Simulation summary

HgS in P3121 was studied in hybrid DFT (HSE06), where its cell volume V equals 163.7 Å³ and its number of formula units Z equals 3.

tetragonal Pd2NiAl3 in P4/mmm, #123 was studied in SOGGA, where its unit cell volume equals 79.42 Å³ and its number of formula units Z equals 1.